DFT results

gurimite (Ba3V2O8), substitutional Pm on the Ba site, 6c (0, 0, 0.21) by r2SCAN with HSE06 band edges => zero-phonon line (ZPL) for hole capture at q = 0 4.49 eV, dFC (hole capture, initial charge state 0) 1.22 eV, average phonon energy ⟨ħω⟩ for hole trapping at a defect of charge 0 71 meV, photoluminescence peak energy for radiative recombination of a valence-band hole with the defect in charge state 0 3.27 eV, FWHM at 300 K of the luminescence from hole capture by a centre of charge 0 0.74 eV
Ag2 O9 Ti4 in C2/m, interstitial Ti by r2SCAN with HSE06 band edges (remark: further charges may be stable) => zero-phonon line energy E_ZPL for capture of an electron by the defect with charge +3 1.81 eV, structural relaxation energy after a defect of charge +3 captures an electron 0.52 eV, mean phonon energy of the q → q − 1 electron-capture transition with q = +3 53 meV, lower limit of the Huang-Rhys parameter for electron capture at q = +3 9.9, classical activation energy for non-radiative electron capture by a centre of charge +3 0.80 eV, peak photon energy emitted if electron capture by the +3 charge state is radiative 1.29 eV